{"formula": "BeMnCrO4", "sg": "P21/c", "xc": "r2SCAN+U", "total spin moment [μB per formula unit]": 4.00}
{"formula": "Mn3CSb", "sg": "R-3m, No. 166", "xc": "r2SCAN", "total magnetic moment [μB/formula unit]": 0.00}
{"formula": "MnGeO4", "sg": "Pmn21, No. 31", "xc": "r2SCAN", "net moment per formula unit [μB]": 0.00}
{"formula": "Gd4Sb3", "sg": "I-43d", "xc": "r2SCAN+rVV10", "magnetic moment [μB/formula unit]": 31.00}
{"formula": "Sc2AlO", "sg": "P63/mmc, No. 194", "xc": "r2SCAN", "total spin moment per formula unit [μB]": 0.00}
{"formula": "osmium disilicide", "sg": "Cmce, No. 64", "xc": "r2SCAN", "total magnetic moment [μB/formula unit]": 0.00}
{"formula": "InAl3As4", "sg": "P-43m, No. 215", "xc": "r2SCAN", "magnetic moment [μB/formula unit]": 0.00}
{"formula": "La2Y3Sb3As", "sg": "P63/mcm, No. 193", "xc": "r2SCAN", "total magnetic moment [μB per formula unit]": 0.00}
{"formula": "La2NbReN6", "sg": "R3, No. 146", "xc": "r2SCAN+rVV10", "total spin moment per formula unit [μB]": 0.00}
{"formula": "CuSc2InS4", "sg": "R3m, No. 160", "xc": "r2SCAN", "magnetic moment [μB per formula unit]": 0.00}
{"formula": "copper(II) fluoride", "sg": "Pbca, No. 61", "xc": "r2SCAN", "net magnetic moment per f.u. [Bohr magnetons]": 0.00}
{"formula": "Sc2CuGeO5", "sg": "P3m1, No. 156", "xc": "r2SCAN+rVV10", "remark": "another spin order may be lower", "total magnetic moment [μB per formula unit]": 1.00}